Hole transport in Sr2Cu2ZnO2Se2 (space group I4/mmm) was studied in r²SCAN with spin–orbit coupling (remark: The undoped crystal's own electrons and holes change the coefficient by 10 μV/K or more up to 10¹⁸ per cm³ at 900 K, and the second set's often at heavier doping and lower temperature too. Those values hang on the gap, and on giving electrons and holes the same relaxation time. r2SCAN usually makes a gap too narrow. HSE06 gives these bands a gap of 1.86 eV), where its max. power factor/τ (T = 300 K) equals 12 ×10¹⁰ W/(m K² s), its max. power factor/τ (T = 600 K) equals 32 ×10¹⁰ W/(m K² s) and its max. power factor/τ (T = 900 K) equals 49 ×10¹⁰ W/(m K² s). SrNi2O4 (space group P21/m) was studied in r²SCAN+U, where its energy above the hull (EAH) equals 57 meV/atom and its crystallographic density Dx equals 5.31 g/cm3. The (001) surface plane of Nb3Ga2C (space group P4132) (7.0 Å slab) was studied in DFT (r2SCAN), where its work function Φ equals 3.86 eV. Li5Ir6Al (space group Immm) was studied in hybrid DFT (HSE06), where its average volume per atom equals 12.0 Å³/atom. Within DFT (r2SCAN), YPd14Sb (space group P4/mmm) is found to have a density of states at the Fermi level with spin-orbit coupling of 0.98 per eV per atom. Ir3Sn7 (space group Im-3m) was studied in DFT (r2SCAN), where its elastic stiffness constant C11 equals 232 GPa, its elastic stiffness constant C12 equals 76.8 GPa and its elastic stiffness constant C44 equals 71.7 GPa. Within r²SCAN+rVV10, the (010) surface plane of CuSi2P3 (space group Cc) is found to have a surface semilocal EA of 4.45 eV and a surface semi-local DFT ionization potential (IP) of 4.93 eV. Within DFT (r2SCAN), amorphous Si90B10 oxynitride with 81% N (remark: a learned potential made the glass) is found to have a zero-frequency dielectric constant of 7.823. Ta2VRe2 (space group I4/mmm) was studied in phonons alone in PBEsol, at 300 K, with spin-orbit coupling, where its ρph(300 K) with SOC equals 6.03 micro-ohm cm and its conduction-electron mean free path at room temperature with spin-orbit effects included equals 25.7 nm. Within r²SCAN+rVV10, Cs2SnTe3 (space group P-1) is found to have a number of electrons in occupied 5p states per Cs atom of 6.0, a normalized first moment of the occupied Cs 5p projected density of states about the VBM of -8.05 eV, a number of electrons in occupied 5s states per Sn atom of 1.3, a normalized first moment of the occupied Sn 5s projected density of states about the VBM of -7.52 eV, a number of electrons in occupied 5p states per Sn atom of 2.3 and a number of electrons in occupied 5s states per Te atom of 1.8. Tl2UGeS4 (space group P2/m) was studied in r²SCAN+rVV10, where its energy above the hull (EAH) equals 58 meV/atom, its E_coh per atom equals 4.28 eV per atom and its crystallographic density Dx equals 6.94 g/cm3. Br2F5 (space group P-1) was studied in r²SCAN+rVV10 shifted to the HSE06 gap, where its calculated offset of the absorption onset above the band gap equals 0.02 eV, its lowest photon energy with direct absorption coefficient α_dir ≥ 10 μm⁻¹ equals 2.52 eV, its α at 589 nm (direct transitions only) equals 0.00 per μm and its ideal PCE at 0.5 μm absorber thickness (direct transitions only) equals 11.2 %.